MgAl2O4 (space group #65); DD-r2SCANH; calculated E_gap 7.75 eV
LiAlSiO4 (space group I-4); RS-DDH; calculated E_gap 9.21 eV
Bi2SiSe5 (space group #12); r2SCAN+rVV10; calculated E_gap 0.36 eV
anatase TiO2 (space group I41/amd), +2.25% shear strain between [001] and [100]; HSE; calculated E_gap 3.70 eV [experiment: unstrained TiO2 (anatase, I41/amd): band gap = 3.2 eV]
SnPbSi2Te6 (space group P312); HLE17; calculated E_gap 0.00 eV
PdNiF6 (space group R-3), +2.25% shear strain between [0001] and [11-20]; HSE (remark: doubtful: the k-points may have missed a band edge, or a crossing of bands); calculated E_gap 3.57 eV
Er2Pt2O7 (space group #227); HSE (remark: 4f levels left out); calculated E_gap 3.23 eV
KEuVO4 (space group #63); HSE; calculated E_gap 1.34 eV